| crystal | symmetry | case | functional | electronic heat capacity coefficient γ [mJ/(mol K²)] | experimental value |
|---|---|---|---|---|---|
| MoTa₄ | C2/m | - | PBEsol+DMFT | 12.235 | - |
| VMo₂S₆ | C2/m | - | PBEsol+DMFT | 14.598 | - |
| Ni₄ReY | F-43m | lattice fixed to that of YMnNi₄ | PBEsol+DMFT | 44.796 | - |
| Ni2Pd4AgBi | P4/mmm | - | PBEsol+DMFT | 76.376 | - |
| PdNi₄ | Immm | - | PBEsol+DMFT | 126.60 | - |
| PdCo₅ | P-3m1 | - | PBEsol+DMFT | 108.54 | - |
| L12 Au₃Ni | - | - | PBEsol+DMFT | 11.644 | - |
| VPt₂S₆ | C2/m | - | PBEsol+DMFT | 40.194 | - |
| Nb₂TiGe | Cmcm | - | PBEsol+DMFT | 8.180 | - |
| CoIr | - | thin film exposing the (010) face, approximately 8 Å in thickness, {0001}-oriented in the parent hexagonal frame, platinum in place of the outermost cobalt | PBEsol+DMFT | 11.880 | - |
| TiZrSi | I4/mmm | - | PBEsol+DMFT | 8.319 | - |
| In₂TeMoO₈ | Cmmm | - | PBEsol+DMFT | 12.97 | - |
| AlCo₂Si₂ | P-3m1 | +3.38% shear, axes [1-100] and [11-20] | PBEsol+DMFT | 3.860 | - |
| PtPdRb₂O₄ | C2 | C2 ordering | PBEsol+DMFT | 31.224 | - |
| Fe₆TiGe₄Si₂ | P6/mmm | - | PBEsol+DMFT | 153.4 | - |
| Co₆Hf₂B | Fm-3m | +0.75% (001) biaxial strain | PBEsol+DMFT | 33.300 | - |
| CoB | Pnma | - | PBEsol+DMFT | 0.610 | Sommerfeld coefficient = 0.66 mJ/(mol K²) |
| InNi₂La | Pmma | - | PBEsol+DMFT | 6.192 | - |
| ruthenium monoboride (RuB) | P-6m2 | - | PBEsol+DMFT | 1.362 | - |
| RhLa₂Ge | Amm2 | - | PBEsol+DMFT | 6.884 | - |
| CuSr₂I₆ | C2/m | - | PBEsol+DMFT | 14.769 | - |
| V₃NbC₄ | Pm-3m | - | PBEsol+DMFT | 12.104 | - |
| Ti₂ZrN₃ | I4/mmm | -2.25% [110] uniaxial strain, lateral dimensions fixed | PBEsol+DMFT | 6.354 | - |
| AgCo₇Ta₄ | R-3m | -3% [1-100] uniaxial strain, lateral dimensions fixed | PBEsol+DMFT | 48.66 | - |